WRhIr$_4$ (#65) by r2SCAN => imaginary part of the dielectric constant due to interband transitions at 3 eV 28, imaginary part of the dielectric constant due to interband transitions at 5 eV 9.8
LiPrGe$_2$ (#62) by r2SCAN => imaginary part of the dielectric constant due to interband transitions at 0.5 eV 18, imaginary part of the dielectric constant due to interband transitions at 0.75 eV 20, imaginary part of the dielectric constant due to interband transitions at 1 eV 21, imaginary part of the dielectric constant due to interband transitions at 1.25 eV 17, imaginary part of the dielectric constant due to interband transitions at 1.5 eV 18, imaginary part of the dielectric constant due to interband transitions at 2 eV 17
CrRuO4 (#109) by r2SCAN+U => imaginary part of the dielectric constant due to interband transitions at 0.5 eV 1.4, imaginary part of the dielectric constant due to interband transitions at 0.75 eV 9.8, imaginary part of the dielectric constant due to interband transitions at 1 eV 12, imaginary part of the dielectric constant due to interband transitions at 1.25 eV 13, imaginary part of the dielectric constant due to interband transitions at 1.5 eV 11, imaginary part of the dielectric constant due to interband transitions at 2 eV 6.4
CaRh$_3$Ge$_2$ (#191) by r2SCAN => imaginary part of the dielectric constant due to interband transitions at 3 eV 8.4, imaginary part of the dielectric constant due to interband transitions at 5 eV 6.5